According to HSE06 hybrid DFT, an O atom occupying an As lattice site in Rb2Mg5As4 (space group No. 63) (8f (0, 0.27, 0.1)) has a transition level above valence band (+1/0) of 1.52 eV, a transition level below conduction band (+1/0) of 0.58 eV, a transition level above valence band (0/-1) of 1.97 eV and a transition level below conduction band (0/-1) of 0.13 eV. At the r2SCAN meta-GGA level, Y4Mg3Fe (space group P4/mmm) shows a colour CIELAB (L*) of 75, a colour CIELAB (a*) of 1, a colour CIELAB (b*) of -3 and a colour CIELAB (C*) of 4.